Calculated properties

* tetragonal MgZrHg (P4/nmm, no. 129): DFT (LDA) cell volume (Z = 2) 122.7 Å³
* germanium (Ge): DFT (PBE) volume of the unit cell (8 atoms) 191.9 Å³
* trigonal CoZnO$_{2}$ (P3m1, no. 156): PET-OMat-S (machine-learned potential) (remark: not the ground state) cell volume (4 atoms) 49.44 Å³
* HgF2 (Fm-3m): DFT (PBE) unit cell volume 178.9 Å³, number of atoms in the cell 12
* triclinic InGaSe$_{2}$I$_{2}$ (P1, no. 1): rVV10 unit cell volume 201.1 Å³, number of formula units Z 1
* LiFeO2 (C2/m): r2SCAN+U volume of the conventional unit cell (Z = 6) 215.5 Å³
* tetragonal NaMn$_{2}$BiO$_{4}$ (P4/nmm, no. 129): PBE+U unit-cell volume 262.1 Å³, number of atoms in the cell 16
* Co2NiPtCu6 (Pm): PET-OMat-S (machine-learned potential) unit cell volume 119.6 Å³, number of formula units Z 1